{"formula": "orthorhombic Y3GeO2", "sg": "Immm", "xc": "r2SCAN", "average interband ε₂ between 800 and 2500 nm": 12}
{"formula": "Sr3Ga2Sn4", "sg": "C2/m", "xc": "r2SCAN", "average interband ε₂ between 800 and 2500 nm": 20}
{"formula": "tetragonal BiTi2", "sg": "I4/mmm", "xc": "r2SCAN", "average interband ε₂ between 800 and 2500 nm": 29}
{"formula": "monoclinic PtCa2P2", "sg": "C2/m", "xc": "r2SCAN", "average interband ε₂ between 800 and 2500 nm": 8.0}
{"formula": "CaRh2Ge2", "sg": "I4/mmm", "xc": "r2SCAN", "average interband ε₂ between 800 and 2500 nm": 22}
{"formula": "hexagonal Bi5MnNd3", "sg": "P6_3/mcm", "xc": "r2SCAN+rVV10", "average interband ε₂ between 800 and 2500 nm": 32}
{"formula": "tetragonal AgCo2Zr2", "sg": "P4/mbm", "xc": "r2SCAN", "average interband ε₂ between 800 and 2500 nm": 36}
{"formula": "tetragonal SnMgTb", "sg": "I4/mmm", "xc": "r2SCAN", "average interband ε₂ between 800 and 2500 nm": 23}